First-principles data

Within PBEsol, rhombohedral Mg7S5Se2 [R-3m] is found to have a cell volume (hexagonal axes, Z = 3) of 762.4 Å³.

Within r²SCAN+U, monoclinic Mn3Fe2F12 [P2/c] is found to have a cell volume of 423.6 Å³ and a number of atoms in the cell of 34.